DFT results

r2SCAN+U run on FeAuO3 (space group Pnma) finished: conventional cell volume = 232.8 Å³, number of formula units Z = 4, volume per atom = 11.64 Å³
r²SCAN run on NiCu2Zn (space group C2/m) finished: unit-cell volume = 92.40 Å³, number of atoms in the cell = 8, volume per atom = 11.55 Å³
Stillinger-Weber (force field) run on Cd2SeTe (space group R3m) finished: unit cell volume (hexagonal axes) = 368.8 Å³, number of atoms in the cell = 12
r²SCAN run on Sc2TiSi2 (space group P4/mbm) finished: volume of the unit cell (Z = 2) = 182.1 Å³